wurtz-stannite Li₂CdSnS₄; r2SCAN, for one domain at 0 K; size of the longitudinal piezoelectric coefficient d along c: 7.8 pC/N